Task: estimate the DFT-r2SCAN result for BaNiS2 (space group P4/nmm).
Answer: volume of the unit cell 179.1 Å³, number of atoms in the cell 8 and volume per atom 22.39 Å³

Q: What does DFT-r2SCAN give for RbCuCl2F (space group I4/mcm)?
A: The volume of the conventional unit cell is 433.8 Å³, the number of atoms in the cell is 20 and the volume per atom is 21.69 Å³.

Q: What does RPBE give for GdScO3 (space group Pnma)?
A: The unit cell volume is 262.0 Å³ and the number of formula units Z is 4.

Q: What does DFT-r2SCAN give for CaGaAl (space group Pnma)?
A: The unit-cell volume is 257.5 Å³ and the number of atoms in the cell is 12.